compound, symmetry, functional, result
hexagonal Cs₆MoP₄, "P6₃mc, #186", r2SCAN+rVV10, energy above the convex hull 0.0 meV per atom; cohesive energy 2.83 eV/atom; mass per unit volume 3.97 g/cm³
Ag2CrO2(PO4), C2/m, r2SCAN+U, energy above the convex hull 61 meV per atom; mass per unit volume 5.37 g/cm³
tetragonal Au₄Hf₃Sn₄, "I4̄2m, #121", r²SCAN, energy above the convex hull 0.0 meV per atom; cohesive energy 4.60 eV/atom; mass per unit volume 11.32 g/cm³; SOC-corrected formation energy -0.470 eV/atom
rhombohedral Ge₃LiSbTe₅, "R3m, #160", r2SCAN+rVV10, energy above the convex hull 33 meV per atom; cohesive energy 3.13 eV/atom; mass per unit volume 5.98 g/cm³; SOC-corrected formation energy -0.210 eV/atom
orthorhombic BeNiO₄Pd, "Imma, #74", r2SCAN+U, energy above the convex hull 101 meV per atom; mass per unit volume 6.07 g/cm³
orthorhombic H₂INaSe, "Pmma, #51", r2SCAN+rVV10, energy above the convex hull 35 meV per atom; cohesive energy 2.55 eV/atom; mass per unit volume 3.11 g/cm³; SOC-corrected formation energy -0.555 eV/atom
orthorhombic BrCl₃CuTl₂, "Cmmm, #65", r2SCAN+U+rVV10, energy above the convex hull 39 meV per atom; mass per unit volume 6.12 g/cm³; SOC-corrected formation energy -0.847 eV/atom
monoclinic Ag₂GeHgSTe₃, "Cm, #8", r2SCAN+rVV10, energy above the convex hull 37 meV per atom; cohesive energy 2.84 eV/atom; mass per unit volume 6.48 g/cm³; SOC-corrected formation energy -0.124 eV/atom
orthorhombic Ca₃In₂Sb₄, "Pnnm, #58", r2SCAN+rVV10, energy above the convex hull 4 meV per atom; cohesive energy 3.40 eV/atom; mass per unit volume 5.04 g/cm³; SOC-corrected formation energy -0.832 eV/atom
α-O₄Sr₂V, -, r2SCAN+U, energy above the convex hull 0.0 meV per atom; mass per unit volume 5.16 g/cm³
tetragonal CuO₆Sr₂W, "I4/mmm, #139", r2SCAN+U, energy above the convex hull 24 meV per atom; mass per unit volume 6.88 g/cm³
trigonal Cl₆IrKNa, "P3̄1c, #163", r2SCAN+rVV10, energy above the convex hull 63 meV per atom; cohesive energy 3.30 eV/atom; mass per unit volume 3.15 g/cm³; SOC-corrected formation energy -1.374 eV/atom; E_coh (SOC) 3.21 eV/atom